Task: estimate the r2SCAN meta-GGA result for La2PdPt3As4 (space group P-4m2).
Answer: average interband dielectric loss factor ε″ over the 800–2500 nm band 30